{"compound": "CaOsAsF", "space_group": "#129", "method": "phonons alone in r2SCAN, at 300 K", "electronic mean free path ℓ at T = 300 K calculated with r²SCAN [nm]": 8.3}